{"compound": "InAuCo", "space_group": "#74", "method": "r2SCAN meta-GGA", "remark": "another spin order may be lower", "magnetic moment per formula unit [μB]": 1.49}
{"compound": "Al₃TiC", "space_group": "#123", "method": "r2SCAN meta-GGA", "magnetic moment per formula unit [μB]": 0.00}
{"compound": "MnY₁₅Ge₁₆O₅₆", "space_group": "#8", "method": "r2SCAN meta-GGA", "remark": "the magnetic order is undecided", "magnetic moment per formula unit [μB]": 4.00}
{"compound": "MnAgTl₂Cl₆", "space_group": "#87", "method": "r2SCAN+U+rVV10", "magnetic moment per formula unit [μB]": 4.0}
{"compound": "BiTlCs₂F₆", "space_group": "#225", "method": "HSE06 hybrid DFT", "magnetic moment per formula unit [μB]": 0.00}
{"compound": "TaRb₃Se₅", "space_group": "#176", "method": "r2SCAN+rVV10", "magnetic moment per formula unit [μB]": 0.00}
{"compound": "BeNi₄Si", "space_group": "#123", "method": "r2SCAN meta-GGA", "magnetic moment per formula unit [μB]": 0.00}
{"compound": "SrHgHf7O16", "space_group": "R3", "method": "PBE0", "magnetic moment per formula unit [μB]": 0.00}
{"compound": "ZnCdSe₂", "space_group": "#122", "method": "r2SCAN meta-GGA", "magnetic moment per formula unit [μB]": 0.00}
{"compound": "PtLaP", "space_group": "#187", "method": "r2SCAN meta-GGA", "magnetic moment per formula unit [μB]": 0.00}
{"compound": "V3CoB2", "space_group": "Amm2", "method": "r2SCAN meta-GGA", "magnetic moment per formula unit [μB]": 2.18}
{"compound": "AgCo", "space_group": "#187", "method": "DFT (PBE)", "remark": "another spin order may be lower", "magnetic moment per formula unit [μB]": 1.77}
{"compound": "Mn₂LaGe₂", "space_group": "#139", "method": "r2SCAN meta-GGA", "magnetic moment per formula unit [μB]": 0.00}
{"compound": "Co₂Sr₃O₆", "space_group": "#12", "method": "r2SCAN+U", "magnetic moment per formula unit [μB]": 0.00}
{"compound": "Zn₂Cu₁₅La₂", "space_group": "#166", "method": "r2SCAN meta-GGA", "magnetic moment per formula unit [μB]": 0.00}
{"compound": "Ag₃BO₃", "space_group": "#155", "method": "r2SCAN meta-GGA", "magnetic moment per formula unit [μB]": 0.00}
{"compound": "VLiCs₂O₄", "space_group": "#36", "method": "DFT (PBE)", "magnetic moment per formula unit [μB]": 0.00}
{"compound": "Ga₂Sr₂GeO₇", "space_group": "#4", "method": "r2SCAN meta-GGA", "magnetic moment per formula unit [μB]": 0.00}
{"compound": "ThPb₂O₄", "space_group": "#164", "method": "HSE06 hybrid DFT", "magnetic moment per formula unit [μB]": 0.00}
{"compound": "Cs2CdNiF6", "space_group": "Fm-3m", "method": "r2SCAN+U", "magnetic moment per formula unit [μB]": 0.00}
{"compound": "PtPdMn", "space_group": "#25", "method": "r2SCAN meta-GGA", "remark": "the magnetic order is undecided", "magnetic moment per formula unit [μB]": 0.00}
{"compound": "ZnCo₈Fe₁₄Zr₆", "space_group": "#225", "method": "r2SCAN meta-GGA", "magnetic moment per formula unit [μB]": 44.00}
{"compound": "Sb₂TeSe₂", "space_group": "#164", "method": "r2SCAN+rVV10", "magnetic moment per formula unit [μB]": 0.00}
{"compound": "NdCuO3", "space_group": "R-3c", "method": "HSE06 hybrid DFT", "remark": "4f moments left out", "magnetic moment per formula unit [μB]": 0.00}
{"compound": "Sr21La6O26", "space_group": "R3m", "method": "r2SCAN meta-GGA", "remark": "the magnetic order is undecided", "magnetic moment per formula unit [μB]": 0.00}
{"compound": "Cu₈Bi₂S₉", "space_group": "#166", "method": "r2SCAN meta-GGA", "magnetic moment per formula unit [μB]": 0.00}
{"compound": "trigonal LaF₃", "method": "r2SCAN meta-GGA", "magnetic moment per formula unit [μB]": 0.00}
{"compound": "BaSe₃", "space_group": "#113", "method": "HSE06 hybrid DFT", "magnetic moment per formula unit [μB]": 0.00}
{"compound": "FeCo₂Si", "space_group": "#225", "method": "r2SCAN meta-GGA", "magnetic moment per formula unit [μB]": 5.99}
{"compound": "Co₅Ge₃", "space_group": "#193", "method": "DFT (PBEsol)", "remark": "another spin order may be lower", "magnetic moment per formula unit [μB]": 2.70}
{"compound": "AcCo₃Rb₂F₁₂", "space_group": "#148", "method": "r2SCAN+U", "magnetic moment per formula unit [μB]": 10.00}
{"compound": "RuIr2S4", "space_group": "C2/m", "method": "r2SCAN meta-GGA", "remark": "the magnetic order is undecided", "magnetic moment per formula unit [μB]": 0.00}